DFT results

Ca6SeTeS4 (C2)
functional: PET-OMAD-S (machine-learned potential)
conventional cell volume (Z = 2): 581.9 Å³

Au4Zn4Sn (I4/m, no. 87)
functional: r²SCAN
unit cell volume (Z = 2): 315.5 Å³

TaW2 (Cmme)
functional: LAK
unit cell volume (12 atoms): 203.5 Å³

In2BP3 (I-4m2, no. 119)
functional: PET-OMAD-S (machine-learned potential)
unit cell volume: 240.2 Å³
number of formula units Z: 2

MnCl2 (P-3m1, no. 164)
functional: LDA
remark: not the ground state
cell volume V (3 atoms): 61.60 Å³
volume per atom: 20.53 Å³

Sn3Ge7C6 (R3m)
functional: PBEsol
conventional cell volume (hexagonal axes): 764.3 Å³
number of formula units Z: 3

Cs3GaWO6 (P2, no. 3)
functional: r²SCAN
unit cell volume (44 atoms): 964.5 Å³

NbW2Cr (F-43m, no. 216)
functional: r²SCAN
unit-cell volume (Z = 4): 245.1 Å³

AlInPBi (Pmm2, no. 25)
functional: HSE06
unit-cell volume (4 atoms): 113.4 Å³

Rb2KTlI4 (P2/m, no. 10)
functional: r2SCAN+rVV10
conventional cell volume (8 atoms): 364.4 Å³

Mg2Zn2STe3 (Pmm2, no. 25)
functional: PBEsol
volume of the conventional unit cell: 223.0 Å³
number of formula units Z: 1
volume per atom: 27.88 Å³

LaPdGa4 (Cmcm)
functional: PET-OMat-S (machine-learned potential)
volume of the conventional unit cell: 476.9 Å³
number of atoms in the cell: 24

Zr5Co2 (C2/c, no. 15)
functional: revTPSS
unit cell volume: 539.8 Å³
number of formula units Z: 4

Hg2OI (P2/m, no. 10)
functional: r2SCAN+D4
unit cell volume (Z = 2): 212.6 Å³

Ba4HfTi3O12 (Cm, no. 8)
functional: r2SCANh
unit cell volume (40 atoms): 535.2 Å³

KLiCdSe2 (C2/m)
functional: LDA
unit-cell volume (Z = 4): 519.9 Å³
volume per atom: 25.99 Å³

TiHf5Zr3 (P-62m, no. 189)
functional: AM05
unit cell volume: 190.4 Å³
number of formula units Z: 1
volume per atom: 21.15 Å³

InB7N8 (Cm, no. 8)
functional: r2SCAN+D3(BJ)
unit cell volume: 356.4 Å³
number of formula units Z: 2
volume per atom: 11.14 Å³

SbSeBr (P3m1, no. 156)
functional: r2SCAN+D3(BJ)
cell volume (3 atoms): 89.47 Å³

rutile ZnF2 (P42/mnm, no. 136)
functional: r2SCAN+D3
cell volume (6 atoms): 68.64 Å³

Ti3TaMn2 (P4/mmm, no. 123)
functional: r²SCAN
volume of the conventional unit cell (6 atoms): 88.56 Å³
volume per atom: 14.76 Å³

Ba2Cd3Ge (R-3m, no. 166)
functional: HSE06
volume of the unit cell (hexagonal axes): 520.8 Å³
number of atoms in the cell: 18

HfVO4 (P-4m2)
functional: PET-OMat-S (machine-learned potential)
cell volume V (6 atoms): 62.94 Å³

In3AlP3Bi (Pm)
functional: PET-OMAD-S (machine-learned potential)
conventional cell volume: 213.4 Å³
number of atoms in the cell: 8